Calculated properties

indium vanadate-V, n-type carriers | r²SCAN with spin–orbit coupling | highest power factor over relaxation time (300 K) 9.9 ×10¹⁰ W/(m K² s) | highest power factor over relaxation time (600 K) 23 ×10¹⁰ W/(m K² s) | highest power factor over relaxation time (900 K) 30 ×10¹⁰ W/(m K² s)
HP2-silicon disulfide in P21/c, n-type carriers | r²SCAN with spin–orbit coupling | highest power factor over relaxation time (300 K) 6.7 ×10¹⁰ W/(m K² s) | highest power factor over relaxation time (600 K) 15 ×10¹⁰ W/(m K² s) | highest power factor over relaxation time (900 K) 22 ×10¹⁰ W/(m K² s)